{"compound": "tetragonal Mg1 Pd4 Pt4", "space_group": "I4/mmm", "system": "neutral Pt-site vacancy (V_Pt), 27-atom cell, μ_i = μ_i(pure element)", "method": "DFT (r2SCAN)", "formation enthalpy [eV]": 1.45}
{"compound": "monoclinic Pd1 Zn3", "space_group": "C2/m", "system": "neutral Pd-site vacancy (V_Pd), 32-site supercell, μ_Pd at the Pd-rich limit", "method": "PET-MAD-S 1.6 (machine-learned potential)", "formation enthalpy [eV]": 1.69}